Calculated properties

MoAlOCl4 (No. 12) | rVV10 (remark: doubtful) | volume of the unit cell (14 atoms) 309.3 Å³
Zr3TiNi4Ge4 (No. 215) | PBE0 | conventional cell volume (12 atoms) 193.7 Å³ | volume per atom 16.14 Å³
GeSb2O5 (No. 15) | PBEsol | cell volume V 1139 Å³ | number of formula units Z 8
Fe7Ru2Si9 (No. 164) | r2SCAN | volume of the conventional unit cell 192.8 Å³ | number of formula units Z 1
Li2UTi2Se6 (No. 12) | r2SCAN | volume of the unit cell 489.9 Å³ | number of atoms in the cell 22
InSc3O6 (R3) | PBEsol | volume of the unit cell (hexagonal axes) 356.6 Å³ | number of formula units Z 3
KLiZnO2 (No. 156) | PBEsol+D3 | unit-cell volume (Z = 1) 61.07 Å³
Ba6In4O10TeSe (No. 139) | MACE-MPA-0 (machine-learned potential) | unit cell volume 882.7 Å³ | number of atoms in the cell 44 | volume per atom 20.06 Å³
Hf2TaNbC4 (No. 12) | PBE | cell volume (16 atoms) 189.7 Å³ | volume per atom 11.85 Å³
fluorite-type Al2Cu (Fm-3m) | PET-OMAD-S (machine-learned potential) | cell volume V (Z = 4) 188.0 Å³
ZnFeSe2 (R3m) | HSEsol | cell volume V (hexagonal axes, Z = 3) 272.2 Å³ | volume per atom 22.68 Å³
Hf2ZrTi2S10 (No. 12) | r2SCAN+D3(BJ) | volume of the conventional unit cell (30 atoms) 631.0 Å³ | volume per atom 21.03 Å³